DFT results

| formula | symmetry | theory | remark | net magnetization [μB per atom] |
|---|---|---|---|---|
| Bi2HgS4 | Fd-3m, #227 | r2SCAN+D4 | - | 0.0 |
| K2PdTe2 | Immm, #71 | r2SCAN+rVV10 | - | 0.0 |
| Li3Sr4PdP2 | R3m, #160 | r2SCAN | - | 0.1 |
| Pa2NiSi3 | P-6m2, #187 | r2SCAN | - | 0.0 |
| CeNiGa | P-62m | r2SCAN | - | 0.0 |
| K2Ca3Bi3 | P6_3/mcm, #193 | PBE | - | 0.0 |
| Li3VO4 | P2/c, #13 | PBE | - | 0.0 |
| Nb2Ir2InSb | I-42d | PBE | - | 0.0 |
| Hf2SnO2S4 | P-3m1, #164 | r2SCAN+rVV10 | - | 0.0 |
| ErNiSb2 | P4/nmm, #129 | r2SCAN | 4f moments left out | 0.0 |
| CrB3O6 | P6_3/m, #176 | r2SCAN+U | - | 0.0 |
| HgTl4P2 | R-3m | r2SCAN | - | 0.0 |
| Sr3CaBr8 | Pm-3m, #221 | r2SCAN+rVV10 | - | 0.0 |
| KNa2MgP | P4/nmm | r2SCAN+rVV10 | - | 0.0 |
| Th3NbIn2Sn3 | Cmcm, #63 | r2SCAN | - | 0.0 |
| SrCa2Hf3N6 | C2/m, #12 | r2SCAN | - | 0.0 |
| V2H | Pn-3m, #224 | r2SCAN | - | 0.0 |
| zircon-type ScPO4 | I4_1/amd, #141 | r2SCAN | - | 0.0 |
| GdCo2RhB2 | Cmmm | r2SCAN | - | 0.0 |
| CsGeI3 | R3m | r2SCAN+rVV10 | - | 0.0 |
| SrNi(CN)2 | R-3m, #166 | r2SCAN | - | 0.0 |
| LiMoO3 | Pnma | PBEsol | - | 0.0 |
| RbZnP3O9 | R32, #155 | r2SCAN | - | 0.0 |
| LaDyOSe2 | P4/nmm, #129 | r2SCAN | 4f moments left out | 0.0 |
| RbNaMg2F6 | Cmcm, #63 | r2SCAN | - | 0.0 |
| LiSi | I4_1/a, #88 | r2SCAN | - | 0.0 |
| DyCrB4 | Pbam, #55 | PBEsol | 4f moments left out | 0.0 |
| NaCuSe | P4/nmm, #129 | PBE | - | 0.0 |
| BaGaGeH | P3m1, #156 | r2SCAN | - | 0.0 |
| CsPt4Si4 | I422 | r2SCAN | - | 0.0 |
| MnCo2 | Fd-3m, #227 | PBE | - | 2.3 |
| Sr2GaNbO6 | I4/m, #87 | r2SCAN | - | 0.0 |